Calculated properties

Compound  Space group  Case  Functional  Remark  Result
C₁₂H₈O₂N₄  C2/m  -  r2SCAN+rVV10  -  average QTAIM charge of C 0.38 e; average QTAIM charge of H 0.14 e; average QTAIM charge of O -1.16 e; average QTAIM charge of N -0.84 e
Al₃ZrHf₅  P6₃/mcm  -  DFT-r2SCAN  -  number of 5d electrons per hafnium atom in filled states 3.1; band center ε_5d − E_F of occupied Hf states -1.64 eV; number of 4d electrons per zirconium atom in filled states 3.1; band center ε_4d − E_F of occupied Zr states -1.47 eV; number of 3p electrons per aluminum atom in filled states 2.4; band center ε_3p − E_F of occupied Al states -2.32 eV
Al₂Ba₂O₅  I4̄2m  -  DFT-r2SCAN  -  electron effective mass 0.55 m0
Al₃AsSb₂  Imm2  under 4.5 GPa pressure  PET-OMat-S (machine-learned potential)  -  average κ_L at 300 K 30.38 W m-1 K-1; Tr(κ_L)/3 at 300 K with zero isotopic mass variance 30.87 W m-1 K-1
Sc3AlSi2  Immm  -  r2SCAN, at 300 K with vibrations  -  V(300 K) from r2SCAN with phonon contributions 18.98 Å3/atom
BiP3O9  P21/c  -  DFT-r2SCAN  -  number of 2p electrons per oxygen atom in filled states 5.0; VBM-referenced center of mass of the occupied O 2p partial DOS -3.05 eV
(101̄0) NdCl₃O₁₂ surface  P6₃/m  a half layer of O termination above a half layer of O and Cl  DFT-r2SCAN  4f levels left out  position of filled surface states above the valence band edge 0.44 eV; E_CBM − E_SS (lowest unoccupied surface state) 0.24 eV; half the trace of the surface stress tensor (tensile positive) 0.5 N/m
InGaLu₃N₅  Imm2  -  HSEsol+SOC  -  theoretical VBM–CBM gap 1.67 eV